formula & symmetry & functional & remark & extinction coefficient k at 193 nm \\
\hline
Hf$_{6}$PtAl$_{2}$ & P$\bar{6}$2m & r²SCAN & doubtful: two programs disagree under PBEsol & 1.947 \\